RbTl2CuCl5 (I4/mcm) was studied in r²SCAN+rVV10, where its conventional cell volume (Z = 4) equals 964.1 Å³.
hexagonal La6Pt4NiAuIn6 (P-62m) was studied in HSE06 hybrid DFT, where its conventional cell volume (Z = 1) equals 429.9 Å³.
tetragonal MgGa2SnP4 (I-4) was studied in r2SCAN meta-GGA, where its conventional cell volume (Z = 2) equals 359.7 Å³ and its volume per atom equals 22.48 Å³.
Within DFT (PBE), tetragonal Ga5P2As3 (I-4m2) is found to have a conventional cell volume of 450.6 Å³ and a number of atoms in the cell of 20.
Within r²SCAN+rVV10, hexagonal Al2HfSe5 (P63mc) is found to have a conventional cell volume of 380.8 Å³, a number of formula units Z of 2 and a volume per atom of 23.80 Å³.
Within DFT-LDA, L21 TiFe2Ga is found to have a conventional cell volume (16 atoms) of 184.3 Å³ and a volume per atom of 11.52 Å³.
Within DFT (PBEsol), hexagonal close-packed Li is found to have a conventional cell volume of 40.13 Å³, a number of atoms in the cell of 2 and a volume per atom of 20.07 Å³.
Within HSE06 hybrid DFT, Mn3GaN (Pm-3m) is found to have a conventional cell volume of 72.58 Å³ and a number of formula units Z of 1.
Within PET-OMat-S (machine-learned potential), rhombohedral WTi4C5 (R-3m) is found to have a conventional cell volume (hexagonal axes) of 307.2 Å³ and a number of atoms in the cell of 30.
tetragonal Cs4CrS4 (I-42m) was studied in DFT (PBEsol), where its conventional cell volume equals 634.6 Å³ and its number of atoms in the cell equals 18.
Within r2SCAN meta-GGA, orthorhombic Be4SiN4 (Pmm2) is found to have a conventional cell volume of 66.60 Å³ and a number of atoms in the cell of 9.
tetragonal CsK2PdF5 (P4/mbm) was studied in r2SCAN meta-GGA, where its conventional cell volume equals 332.5 Å³, its number of atoms in the cell equals 18 and its volume per atom equals 18.47 Å³.